Calculated properties

Calculations on TaW2 (I4/mmm) with DFT (PBEsol) yield a minimum optical phonon frequency ω_min at the Γ point (imaginary modes negative) of 162.6 cm⁻¹, an average linear CTE at 300 K of 4.708 10⁻⁶/K, a mode-averaged Grüneisen parameter at T = 300 K of 1.645, a C_P(T = 300 K) of 72.39 J/(mol K) and an absolute entropy at 298.15 K of 99.00 J/(mol K).
Calculations on C54 titanium disilicide (TiSi2) (Fddd) (under 8 GPa) with PET-OMAD-S (machine-learned potential) yield a minimum optical phonon frequency ω_min at the Γ point (imaginary modes negative) of 168.1 cm⁻¹, an average linear CTE at 300 K of 8.747 10⁻⁶/K, a mode-averaged Grüneisen parameter at T = 300 K of 1.689, a C_P(T = 300 K) of 63.81 J/(mol K) and an absolute entropy at 298.15 K of 58.02 J/(mol K). In experiments on TiSi2 (Fddd) at ambient pressure, the heat capacity is 65.5 J/(mol K) (298.15 K). In experiments on TiSi2 (orthorhombic, Fddd) at ambient pressure, the linear thermal expansion coefficient is 10.4 10⁻⁶/K and the standard entropy is 61.1 J/(mol K) (298 K).